Calculated properties

barium lanthanum iridium oxide Ba4LaIr3O12 in C2/m by r2SCAN => energy offset ΔE to the next same-spin valence band 0.08 eV
CsCaMnBr5 in C2/c by r2SCAN+U+rVV10 => energy offset ΔE to the next same-spin valence band 0.00 eV
farringtonite-type MgCo2P2O8 by r2SCAN+U => energy offset ΔE to the next same-spin valence band 0.00 eV
GaCo2YSr2O7 in Ima2 by r2SCAN+U => energy offset ΔE to the next same-spin valence band 0.00 eV
sodium lanthanum ruthenium oxide NaLaRu2O8 in P1 by r2SCAN => energy offset ΔE to the next same-spin valence band 0.01 eV
La2FeN3 in Immm by r2SCAN => energy offset ΔE to the next same-spin valence band 0.13 eV
MnCmO4 in I41/amd by r2SCAN+U => energy offset ΔE to the next same-spin valence band 0.00 eV
AgSnS2O8 in R-3 by r2SCAN => energy offset ΔE to the next same-spin valence band 1.84 eV